Sn₄Ge₁₀SiC [P1]
functional: GGA-PBEsol
cell volume: 378.6 Å³
number of formula units Z: 1

MgCaAuAg [F-43m]
functional: GGA-PBEsol
cell volume (16 atoms): 328.1 Å³

Ni₂B [I4/mcm]
functional: MACE-MPA-0 (a learned potential that was trained on PBE), at its own relaxed structure and not DFT's
cell volume (12 atoms): 105.8 Å³
volume per atom: 8.820 Å³

In₃B₃N₄P₂ [Amm2]
functional: r2SCAN+D3(BJ)
cell volume (Z = 2): 368.7 Å³

ZnPb₃SeTe₃ [Amm2]
functional: GGA-PBEsol
cell volume: 500.7 Å³
number of formula units Z: 2

Zr₂MgCaO₆ [Pmn2₁]
functional: GGA-PBEsol
cell volume: 241.2 Å³
number of atoms in the cell: 20

GaAlIn₂S₆ [R3]
functional: PBE+D3(BJ)
cell volume (hexagonal axes): 591.8 Å³
number of atoms in the cell: 30

PtWSe₂Te₂ [P2/m]
functional: optB88-vdW
cell volume (6 atoms): 155.6 Å³

MnGaGe [P4/nmm]
functional: HSE
cell volume: 103.9 Å³
number of formula units Z: 2

SnTe₂ [Fd3̄m]
functional: GGA-PBEsol
cell volume (48 atoms): 1449 Å³
volume per atom: 30.19 Å³

Nb8Cr [I4/mmm]
functional: r²SCAN
cell volume: 311.5 Å³
number of formula units Z: 2
volume per atom: 17.30 Å³

TlCsBr₃ [Fm3̄m]
functional: vdW-DF2
cell volume: 1770 Å³
number of formula units Z: 8
volume per atom: 44.25 Å³

MoSr₂O₅ [I4mm]
functional: MACE-MPA-0+D3(BJ) (machine-learned potential)
cell volume (16 atoms): 265.9 Å³

Si [Ia3̄]
functional: DFT-LDA
cell volume: 283.0 Å³
number of atoms in the cell: 16

TiHf₄Se₈Te₂ [P3m1]
functional: r2SCAN+rVV10
cell volume: 384.9 Å³
number of atoms in the cell: 15
volume per atom: 25.66 Å³

RuBa₂ [Fm3̄m]
functional: r2SCAN+rVV10
cell volume (Z = 4): 399.6 Å³

GaCuBr₄ [I4̄]
functional: AM05
cell volume (12 atoms): 370.8 Å³

InZnAgTa [P4mm]
functional: r²SCAN
cell volume: 69.73 Å³
number of formula units Z: 1

WMo2 [I4/mmm]
functional: GGA-PBEsol
cell volume (6 atoms): 92.60 Å³
volume per atom: 15.43 Å³

AuNb₂TiN [P4/mmm]
functional: r²SCAN
cell volume (5 atoms): 74.30 Å³

Nb₂ZrBa₃O₉ [Cmmm]
functional: GGA-PBEsol
cell volume (30 atoms): 415.9 Å³

InCo₂CuO₄ [C2/m]
functional: GGA-PBEsol
cell volume: 170.2 Å³
number of atoms in the cell: 16
volume per atom: 10.63 Å³

Pt₃YB₂ [P6/mmm]
functional: r²SCAN
cell volume (6 atoms): 84.43 Å³

CIN [R3m]
functional: HSE06+D3
cell volume (hexagonal axes): 253.8 Å³
number of formula units Z: 3